DFT results

PET-OMat-S (machine-learned potential) gives ZrRuSi (space group P-62m) a cell volume (9 atoms) of 144.4 Å³ and a volume per atom of 16.04 Å³.
DFT (PBEsol) predicts that AlInN2 (space group No. 8) has a volume of the conventional unit cell (24 atoms) of 305.2 Å³ and a volume per atom of 12.72 Å³.
r2SCAN+rVV10 predicts that Sr6Te5 (space group No. 12) has a unit cell volume (Z = 2) of 869.0 Å³.
PET-OMAD-S (machine-learned potential) predicts that hcp platinum has a unit cell volume of 30.20 Å³ and a number of atoms in the cell of 2.
DFT (PBE) predicts that monoclinic bismuth antimonate (space group No. 15) has a conventional cell volume (Z = 4) of 329.8 Å³ and a volume per atom of 13.74 Å³.
SevenNet-0 (machine-learned potential) predicts that Ag8In (space group I4/mmm) has a conventional cell volume (18 atoms) of 333.0 Å³.
r2SCAN meta-GGA predicts that KCu4Te4 (space group P-6m2) has a unit cell volume (Z = 1) of 234.0 Å³.
PET-OMat-S (machine-learned potential) gives Sr10As5ClBr4 (space group No. 166) a volume of the unit cell (hexagonal axes) of 2014 Å³ and a number of formula units Z of 3.
r2SCAN meta-GGA predicts that Zn2In3 (space group No. 164) has a unit-cell volume of 114.6 Å³ and a number of formula units Z of 1.
SevenNet-0 (machine-learned potential) gives MnHgCl2 (space group C2/m) (remark: doubtful: it relaxed to a cell whose proportions differ from the given one's by over 8%) a volume of the unit cell of 248.1 Å³ and a number of formula units Z of 2.
WC gives CoFe (space group No. 221) a cell volume V of 22.22 Å³ and a number of atoms in the cell of 2.
r2SCAN meta-GGA predicts that TaNbAu2 (space group No. 123) has a cell volume V (4 atoms) of 69.38 Å³.